Task: estimate the r2SCAN meta-GGA result for PdAl2 (space group #225).
Answer: real part of the dielectric function at 633 nm -15 and imaginary permittivity ε″ at 633 nm 3.0